Calculated properties

rhombohedral MgSiN₂ (space group No. 160) by PET-OMat-S+D3(BJ) (machine-learned potential) -> conventional cell volume (hexagonal axes, 12 atoms) 129.4 Å³